Simulation summary

crystal & space group & system & method & remark & result & measured \\
\hline
Ti2AlC MAX phase & P63/mmc & - & PBEsol+DMFT & - & electronic specific-heat coefficient γ 3.384 mJ/(mol K²) & Sommerfeld coefficient 4.6 mJ/(mol K²) (MAX phase, low-temperature heat capacity) \\
CaNiCu & Cm & - & r2SCAN & - & E above hull 38 meV per atom; energy of cohesion 3.62 eV atom⁻¹; total DOS at the Fermi energy 0.49 per eV per atom; band-structure Sommerfeld coefficient γ$_{band}$ 3.45 mJ/(mol K²); crystal density 5.29 g/cm³ & - \\
Mg$_{3}$Ag$_{12}$Zn & P4/mmm & - & r2SCAN & - & E above hull 8 meV per atom; energy of cohesion 2.66 eV atom⁻¹; total DOS at the Fermi energy 0.25 per eV per atom; band-structure Sommerfeld coefficient γ$_{band}$ 9.6 mJ/(mol K²); crystal density 8.63 g/cm³ & - \\
Ti$_{4}$TaMn$_{5}$ & P4/mmm & - & r2SCAN & - & E above hull 3 meV per atom; energy of cohesion 4.41 eV atom⁻¹; total DOS at the Fermi energy 0.71 per eV per atom; band-structure Sommerfeld coefficient γ$_{band}$ 16.8 mJ/(mol K²); crystal density 7.72 g/cm³; E$_{form}$ (SOC) -0.126 eV atom⁻¹ & - \\
Ba$_{2}$SrCaAg & P4/mmm & - & r2SCAN & - & E above hull 78 meV per atom; energy of cohesion 2.23 eV atom⁻¹; total DOS at the Fermi energy 0.78 per eV per atom; band-structure Sommerfeld coefficient γ$_{band}$ 9.20 mJ/(mol K²); crystal density 3.27 g/cm³ & - \\
TiNbMn$_{3}$Fe & P6$_{3}$mc & double counting: fixed, bands: r2scan, kelvin: 600 & r²SCAN+DMFT at 600 K with a fixed double counting & - & proportion of states on the magnetic ions at the poorer edge of the DMFT band gap, defined as 0 if the gap is absent or set by a broad band 0.00 %; electronic heat capacity coefficient by DMFT 34.2 mJ/(mol K²) & - \\
Ba$_{6}$Pd$_{2}$P & Pnnm & - & r2SCAN & - & E above hull 54 meV per atom; energy of cohesion 3.24 eV atom⁻¹; total DOS at the Fermi energy 0.53 per eV per atom; band-structure Sommerfeld coefficient γ$_{band}$ 11.16 mJ/(mol K²); crystal density 4.25 g/cm³ & - \\
Ca2CuP & Amm2 & - & r2SCAN & - & E above hull 114 meV per atom; energy of cohesion 3.63 eV atom⁻¹; total DOS at the Fermi energy 0.33 per eV per atom; band-structure Sommerfeld coefficient γ$_{band}$ 3.12 mJ/(mol K²); crystal density 3.25 g/cm³ & - \\
MgNi$_{6}$Zn$_{6}$ & Immm & - & r2SCAN & - & E above hull 82 meV per atom; energy of cohesion 3.13 eV atom⁻¹; total DOS at the Fermi energy 0.50 per eV per atom; band-structure Sommerfeld coefficient γ$_{band}$ 15.5 mJ/(mol K²); crystal density 7.68 g/cm³ & - \\
La$_{2}$ThS$_{5}$ & Pnma & - & r2SCAN & - & molar heat capacity at constant volume at 50 K 55.2 J/(mol K); molar heat capacity at constant volume at 100 K 120.8 J/(mol K); molar heat capacity at constant volume at 200 K 172.0 J/(mol K); molar heat capacity at constant volume at 298 K 186.4 J/(mol K); molar heat capacity at constant volume at 600 K 196.0 J/(mol K); molar heat capacity at constant volume at 1000 K 198.4 J/(mol K) & - \\
SrLa$_{3}$Y$_{2}$Te$_{6}$ & C2/m & - & r²SCAN+rVV10 & - & E above hull 35 meV per atom; energy of cohesion 4.95 eV atom⁻¹; total DOS at the Fermi energy 0.61 per eV per atom; band-structure Sommerfeld coefficient γ$_{band}$ 17.3 mJ/(mol K²); crystal density 6.19 g/cm³; E$_{form}$ (SOC) -1.745 eV atom⁻¹ & - \\
chalcopyrite LiAlTe$_{2}$ & - & - & a learned potential, harmonic, on a structure that the potential relaxed and DFT didn't & - & MLIP ratio of the top to the bottom of the first phonon gap (1 if gapless) 1.12; ZPE (MLIP) 37.3 meV per atom; harmonic lattice entropy at 298 K from ML force field phonons 136.0 J/(mol K) & - \\
Gd$_{2}$CoSi$_{2}$ & C2/m & - & r2SCAN & - & E above hull 33 meV per atom; energy of cohesion 5.14 eV atom⁻¹; total DOS at the Fermi energy 0.58 per eV per atom; band-structure Sommerfeld coefficient γ$_{band}$ 6.85 mJ/(mol K²); crystal density 7.38 g/cm³ & - \\
Yb$_{2}$Pd$_{3}$AuSi$_{4}$ & P-4m2 & - & r2SCAN & - & E above hull 0.0 meV per atom; energy of cohesion 4.65 eV atom⁻¹; total DOS at the Fermi energy 0.64 per eV per atom; band-structure Sommerfeld coefficient γ$_{band}$ 15.1 mJ/(mol K²); crystal density 9.34 g/cm³; E$_{form}$ (SOC) -0.817 eV atom⁻¹ & - \\
KAgPb2 & Cmcm & - & r2SCAN & - & E above hull 32 meV per atom; energy of cohesion 2.52 eV atom⁻¹; total DOS at the Fermi energy 0.24 per eV per atom; band-structure Sommerfeld coefficient γ$_{band}$ 2.24 mJ/(mol K²); crystal density 7.67 g/cm³; E$_{form}$ (SOC) -0.195 eV atom⁻¹ & - \\
TiNbAu$_{6}$ & C2/m & - & r2SCAN & - & E above hull 83 meV per atom; energy of cohesion 4.13 eV atom⁻¹; total DOS at the Fermi energy 0.51 per eV per atom; band-structure Sommerfeld coefficient γ$_{band}$ 9.60 mJ/(mol K²); crystal density 15.94 g/cm³; E$_{form}$ (SOC) -0.203 eV atom⁻¹ & - \\
CuNb2Sb3 & P-4m2 & +1.5% uniaxial strain along [001], other dimensions held & PBEsol+DMFT & - & electronic specific-heat coefficient γ 10.950 mJ/(mol K²) & - \\
VAgGa & P2$_{1}$/m & - & r2SCAN & - & E above hull 71 meV per atom; energy of cohesion 3.59 eV atom⁻¹; total DOS at the Fermi energy 0.31 per eV per atom; band-structure Sommerfeld coefficient γ$_{band}$ 2.19 mJ/(mol K²); crystal density 8.18 g/cm³ & - \\
Ba$_{4}$BiSbN & I4mm & - & r²SCAN+rVV10 & - & E above hull 89 meV per atom; energy of cohesion 3.78 eV atom⁻¹; total DOS at the Fermi energy 0.45 per eV per atom; band-structure Sommerfeld coefficient γ$_{band}$ 7.42 mJ/(mol K²); crystal density 5.76 g/cm³; E$_{form}$ (SOC) -1.067 eV atom⁻¹ & - \\
CuAl$_{5}$Se$_{8}$ & C2 & - & r2SCAN & - & phonon entropy at 50 K 53 J/(mol K); phonon entropy at 100 K 154 J/(mol K); phonon entropy at 200 K 322 J/(mol K); phonon entropy at 298 K 442 J/(mol K); phonon entropy at 600 K 673 J/(mol K); phonon entropy at 1000 K 848 J/(mol K) & - \\
K$_{3}$CaF$_{6}$ & P2$_{1}$/c & - & r2SCAN & - & E above hull 93 meV per atom; energy of cohesion 3.96 eV atom⁻¹; total DOS at the Fermi energy 1.03 per eV per atom; band-structure Sommerfeld coefficient γ$_{band}$ 24.3 mJ/(mol K²); crystal density 2.44 g/cm³ & - \\
Ni$_{8}$CuRhAl$_{10}$ & I4/mmm & under biaxial strain of +1.5% in the (001) plane & PBEsol+DMFT & - & electronic specific-heat coefficient γ 21.42 mJ/(mol K²) & - \\
MoFe2Al & Fm-3m & - & PBEsol+DMFT & not the ground state & electronic specific-heat coefficient γ 27.288 mJ/(mol K²) & - \\
CaMn$_{3}$Cl$_{8}$ & R-3m & - & r²SCAN+U+rVV10 & - & phonon entropy at 50 K 46 J/(mol K); phonon entropy at 100 K 139 J/(mol K); phonon entropy at 200 K 299 J/(mol K); phonon entropy at 298 K 407 J/(mol K); phonon entropy at 600 K 610 J/(mol K); phonon entropy at 1000 K 761 J/(mol K) & - \\